Calculations on WS2, doped with 10^20.61 cm⁻³ Nb, grown at 1100 °C with anion share 0.85 with our DFT code (r²SCAN) yield a base-10 logarithm of the hole concentration per cm³ of 20.61 and a chemical potential excess over saturation of -0.206 eV.
With VASP (PBEsol), we obtain for 10^20.4 cm⁻³ Be-doped BAs from growth at 725 °C and anion share 0.6 a base-10 logarithm of the hole concentration per cm³ of 20.40, an acceptor ionization energy EA of 0.0454 eV, a log10 of the compensating charge density in cm⁻³ of 13.09 and a chemical potential excess over saturation of 0.421 eV.
Calculations on GaAs–GaP mixed crystal with 42% GaP and Mg impurities at a density of 10^18 cm⁻³ (growth conditions: 600 °C, anion share 0.7) with VASP (PBEsol with hybrid band edges) yield a base-10 logarithm of the hole concentration per cm³ of 17.90, an acceptor ionization energy EA of 0.0282 eV, a log10 of the compensating charge density in cm⁻³ of 16.26 and a chemical potential excess over saturation of 0.173 eV.
With HSE06 defect energies in mass action, we obtain for 4H-SiC with aluminum doping of 10^20.4 cm⁻³ for a growth temperature of 2200 °C and an anion share of 1 a base-10 logarithm of the hole concentration per cm³ of 19.55, a log₁₀ of the solubility C_sol in cm⁻³ of 20.30 and a chemical potential excess over saturation of 0.0991 eV.
With VASP (PBEsol with hybrid band edges), we obtain for 10^20.51 cm⁻³ Nb-doped MoS2 from growth at 1100 °C and anion share 0.9 a base-10 logarithm of the hole concentration per cm³ of 20.51, an acceptor ionization energy EA of 0.177 eV and a chemical potential excess over saturation of -0.0329 eV.
Calculations on 10^20.7 cm⁻³ Ta-doped WSe2 from growth at 650 °C and anion share 0.6 with VASP (PBEsol with hybrid band edges) yield a base-10 logarithm of the hole concentration per cm³ of 20.70, an acceptor ionization energy EA of 0.158 eV and a chemical potential excess over saturation of 0.158 eV.
With VASP (PBEsol with hybrid band edges), we obtain for SnSe–SnS mixed crystal with 40% SnS and Li impurities at a density of 10^18.6 cm⁻³ (growth conditions: 700 °C, anion share 0.9) a base-10 logarithm of the hole concentration per cm³ of 19.70, an acceptor ionization energy EA of 0.00108 eV, a log₁₀ of the solubility C_sol in cm⁻³ of 20.23 and a chemical potential excess over saturation of -0.446 eV.
Calculations on Ge, doped with 10^20.15 cm⁻³ Ga, grown at 780 °C with HSE (25% exact exchange in Si, 33% in Ge) defect energies in mass action yield a base-10 logarithm of the hole concentration per cm³ of 20.15, a log₁₀ of the solubility C_sol in cm⁻³ of 20.63 and a chemical potential excess over saturation of -0.328 eV.
With VASP (PBEsol), we obtain for 10^19.75 cm⁻³ Na-doped SnSe from growth at 700 °C and anion share 1 a base-10 logarithm of the hole concentration per cm³ of 20.50, a log10 of the compensating charge density in cm⁻³ of 15.73, a log₁₀ of the solubility C_sol in cm⁻³ of 20.87 and a chemical potential excess over saturation of -0.381 eV.
Calculations on CuI, doped with 10^16 cm⁻³ Li, grown at 350 °C with anion share 0.69 with VASP (PBEsol with hybrid band edges) yield a base-10 logarithm of the hole concentration per cm³ of 19.05, an acceptor ionization energy EA of 0.150 eV, a log10 of the compensating charge density in cm⁻³ of 18.18, a log₁₀ of the solubility C_sol in cm⁻³ of 21.44 and a chemical potential excess over saturation of -0.672 eV.
With VASP (PBEsol), we obtain for Si:B ([B] = 10^19.8 cm⁻³) grown at 900 °C a base-10 logarithm of the hole concentration per cm³ of 19.80 and a chemical potential excess over saturation of 0.0290 eV.
Calculations on a GaAs–GaP alloy (15% GaP) with germanium and tellurium doping levels of 10^20.2 and 10^18.8 cm⁻³, respectively, grown at 1000 °C (anion share 0, hydrogen pressure 10^−1 bar) and post-annealed at 475 °C with VASP (PBEsol with hybrid band edges) yield a base-10 logarithm of the hole concentration per cm³ of 19.20, a log₁₀ of the solubility C_sol in cm⁻³ of 20.35 and a chemical potential excess over saturation of -0.0392 eV.
Calculations on SnO, doped with 10^17 cm⁻³ K, grown at 400 °C with anion share 1 with our DFT code (r²SCAN) yield a base-10 logarithm of the hole concentration per cm³ of 19.35 and a chemical potential excess over saturation of -0.133 eV.
Calculations on zinc-doped GaP containing 45 mol% InP, with a dopant concentration of 10^18.75 cm⁻³, after growth in 10^−1 bar of hydrogen at 1000 °C and anion share 0.75 followed by annealing at 475 °C with VASP (PBEsol) yield a base-10 logarithm of the hole concentration per cm³ of 18.75, an acceptor ionization energy EA of 0.0371 eV, a log10 of the compensating charge density in cm⁻³ of 15.89 and a chemical potential excess over saturation of -0.526 eV.
With VASP (PBEsol), we obtain for beryllium-doped GaAs containing 25 mol% AlAs, with a dopant concentration of 10^18.35 cm⁻³, after growth in 10^−1 bar of hydrogen at 400 °C and anion share 1 followed by annealing at 400 °C a base-10 logarithm of the hole concentration per cm³ of 18.26 and a chemical potential excess over saturation of -0.343 eV.
Calculations on 10^18.35 cm⁻³ Be-doped GaAs from growth at 1000 °C and anion share 0.25 with VASP (PBEsol with hybrid band edges) yield a base-10 logarithm of the hole concentration per cm³ of 18.35, a log10 of the compensating charge density in cm⁻³ of 14.52 and a chemical potential excess over saturation of -0.845 eV.
Calculations on Ge_(1−x)Si_x (x = 50%) doped with 10^19.5 cm⁻³ Ga and grown at 900 °C with HSE (25% exact exchange in Si, 33% in Ge) defect energies with mass action yield a base-10 logarithm of the hole concentration per cm³ of 19.50 and a chemical potential excess over saturation of -0.394 eV.
With HSE (33% exact exchange) defect energies in mass action, we obtain for 10^18.3 cm⁻³ Be-doped GaP from growth at 900 °C and anion share 0 a base-10 logarithm of the hole concentration per cm³ of 18.18.
Calculations on 10^17.3 cm⁻³ Be-doped GaSb from growth at 500 °C and anion share 0.7 with our DFT code (r²SCAN) yield a base-10 logarithm of the hole concentration per cm³ of 17.47, a log₁₀ of the solubility C_sol in cm⁻³ of 20.36 and a chemical potential excess over saturation of -0.851 eV.
With VASP (PBEsol with hybrid band edges), we obtain for InP, doped with 10^19.25 cm⁻³ Mg, grown at 1000 °C with anion share 0.65 a base-10 logarithm of the hole concentration per cm³ of 18.35, a log₁₀ of the solubility C_sol in cm⁻³ of 19.32 and a chemical potential excess over saturation of -0.0129 eV.
With VASP (PBEsol), we obtain for a crystal of ZnTe with phosphorus doping of 10^20.15 per cm³, thermally annealed at 450 °C following 830 °C growth at anion share 0.2 under hydrogen at 10^−1 bar a base-10 logarithm of the hole concentration per cm³ of 20.15, a log₁₀ of the solubility C_sol in cm⁻³ of 20.15 and a chemical potential excess over saturation of -0.00206 eV.
Calculations on SnS, doped with 10^19.25 cm⁻³ K, grown at 250 °C with anion share 1 with our DFT code (r²SCAN) yield a base-10 logarithm of the hole concentration per cm³ of 19.39 and a chemical potential excess over saturation of 0.165 eV.
Calculations on 10^16.8 cm⁻³ P-doped CdTe from growth at 485 °C and anion share 0.42 with HSE (33% exact exchange) defect energies in mass action yield a base-10 logarithm of the hole concentration per cm³ of 16.77, a log₁₀ of the solubility C_sol in cm⁻³ of 16.49 and a chemical potential excess over saturation of 0.0929 eV.
With VASP (PBEsol), we obtain for 10^16.5 cm⁻³ N-doped ZnSe from growth at 900 °C and anion share 0.31 a base-10 logarithm of the hole concentration per cm³ of 16.48, an acceptor ionization energy EA of 0.0820 eV, a log10 of the compensating charge density in cm⁻³ of 13.14 and a chemical potential excess over saturation of -0.356 eV.
Calculations on Ge_(1−x)Si_x (x = 35%) co-doped with 10^20.12 cm⁻³ Ga and 10^20 cm⁻³ Sn and grown at 900 °C with VASP (PBEsol with hybrid band edges) yield a base-10 logarithm of the hole concentration per cm³ of 20.12, a log₁₀ of the solubility C_sol in cm⁻³ of 20.41 and a chemical potential excess over saturation of -0.166 eV.
With our DFT code (r²SCAN), we obtain for WS2–WSe2 mixed crystal with 50% WSe2 and Nb impurities at a density of 10^19.6 cm⁻³ (growth conditions: 1050 °C, anion share 0.7) a base-10 logarithm of the hole concentration per cm³ of 19.31, an acceptor ionization energy EA of 0.0960 eV, a log₁₀ of the solubility C_sol in cm⁻³ of 20.93 and a chemical potential excess over saturation of -0.804 eV.
Calculations on GaAs doped with magnesium (10^18.9 cm⁻³) and tellurium (10^18.8 cm⁻³) and annealed at 475 °C following growth at 1000 °C in 10^−1 bar of hydrogen with anion share 0.65 with VASP (PBEsol) yield a base-10 logarithm of the hole concentration per cm³ of 18.21, an acceptor ionization energy EA of 0.0202 eV, a log10 of the compensating charge density in cm⁻³ of 18.78 and a chemical potential excess over saturation of -0.179 eV.
With our DFT code (r²SCAN), we obtain for (Ga, Sn)-codoped Ge (N_Ga = 10^20.41 cm⁻³, N_Sn = 10^20 cm⁻³, T_growth = 750 °C) a base-10 logarithm of the hole concentration per cm³ of 20.41, a log₁₀ of the solubility C_sol in cm⁻³ of 20.85 and a chemical potential excess over saturation of -0.298 eV.
Calculations on 10^17 cm⁻³ Cd-doped GaSe from growth at 700 °C and anion share 1 with our DFT code (r²SCAN) yield a base-10 logarithm of the hole concentration per cm³ of 16.74, a log10 of the compensating charge density in cm⁻³ of 12.36, a log₁₀ of the solubility C_sol in cm⁻³ of 17.27 and a chemical potential excess over saturation of -0.0877 eV.
Calculations on 10^19.8 cm⁻³ P-doped ZnTe from growth at 1000 °C and anion share 0.1 with VASP (PBEsol with hybrid band edges) yield a base-10 logarithm of the hole concentration per cm³ of 19.65, an acceptor ionization energy EA of 0.0447 eV, a log10 of the compensating charge density in cm⁻³ of 19.24 and a chemical potential excess over saturation of 0.136 eV.
With VASP (PBEsol with hybrid band edges), we obtain for Ge:B ([B] = 10^20.21 cm⁻³) grown at 450 °C a base-10 logarithm of the hole concentration per cm³ of 20.20 and a chemical potential excess over saturation of 0.847 eV.
Calculations on GaP–GaAs mixed crystal with 45% GaAs and Be impurities at a density of 10^18.8 cm⁻³ (growth conditions: 900 °C, anion share 0.5) with VASP (PBEsol with hybrid band edges) yield a base-10 logarithm of the hole concentration per cm³ of 18.80, a log10 of the compensating charge density in cm⁻³ of 15.77 and a chemical potential excess over saturation of -0.427 eV.